{"compound": "CsYCdSe3", "space_group": "Cmcm", "system": "Se vacancy, site 8f at 0 0.38 0.54, in the growth that favours it most", "method": "r2SCAN+rVV10 with HSE06 band edges", "remark": "further charges may be stable", "energy of defect formation with the Fermi level at the gap centre [eV]": 1.49}